tetragonal SbPSe (P4/nmm, #129) / HSE06 (remark: doubtful: it relaxed to a cell whose proportions differ from the given one's by over 8%) / cell volume 143.0 Å³ / number of atoms in the cell 6
orthorhombic Fe$_{2}$Co (Fmmm, #69) / EAM (force field) / cell volume (Z = 4) 137.7 Å³
triclinic Ca$_{2}$As$_{3}$PN$_{8}$ (P1, #1) / r²SCAN / cell volume (Z = 1) 185.8 Å³
tetragonal PtIn$_{4}$Ga (P4/mmm, #123) / r²SCAN / cell volume 138.5 Å³ / number of formula units Z 1